First-principles data

Within DFT (PBEsol), ordered Hg$_{0.5}$Zn$_{0.5}$Se$_{0.75}$Te$_{0.25}$ (R3m) is found to have a lowest zone-center optical phonon frequency (negative if imaginary) of 20.18 1/cm.
Within PET-OMat-S (machine-learned potential), Co4Fe5Ni (P2/m) is found to have a lowest zone-center optical phonon frequency (negative if imaginary) of 31.75 1/cm.
A (10$\bar{1}$0) slab of Al$_2$CaGe$_2$ (P$\bar{3}$m1) (outermost layer half a layer of Ca, subsurface AlGe) was studied in r2SCAN meta-GGA, where its scalar surface stress ½ Tr f (positive if tensile) equals 0.0 N/m.
Within r2SCAN+rVV10, CrKP$_2$S$_6$Se (C2) is found to have an E_above_hull of 1 meV/atom, a cohesive energy of the solid of 3.68 eV per atom and a D$_{calc}$ of 2.69 g/cm^3.
La$_3$Ni$_2$Sn$_7$ (Cmmm) was studied in r2SCAN meta-GGA, where its 5d-projected local density of states at the Fermi level per eV per lanthanum atom equals 0.40, its 4f-projected local density of states at the Fermi level per eV per lanthanum atom equals 0.087, its 3d-projected local density of states at the Fermi level per eV per nickel atom equals 0.43, its 5s-projected local density of states at the Fermi level per eV per tin atom equals 0.043 and its 5p-projected local density of states at the Fermi level per eV per tin atom equals 0.22.
Within r2SCAN with HSE06 band edges, an O vacancy defect in B$_5$IO$_9$Ra$_2$ (Pnn2) (Wyckoff site 4c, atomic coordinates 0.23, 0.3, 0.05) (remark: further charges may be stable) is found to have a ZPL position for hole capture by a center of charge 0 of 3.04 eV, a reorganisation energy λ for hole capture by a centre of charge 0 of 2.36 eV, a mean energy of the phonons coupled to hole capture by a centre of charge 0 of 83 meV and a classical energy barrier for hole capture by multiphonon emission at charge 0 of 0.05 eV.
Ti4Ni3Rh (R-3m) was studied in r2SCAN meta-GGA, where its reflectivity (450 nm) equals 51 %, its reflectivity (550 nm) equals 41 %, its reflectivity (633 nm) equals 37 % and its reflectivity (650 nm) equals 38 %.
Within DFT-LDA, Hg$_5$Pb$_3$S$_7$Se (P3m1) is found to have an enthalpy of formation of -0.41 eV per atom.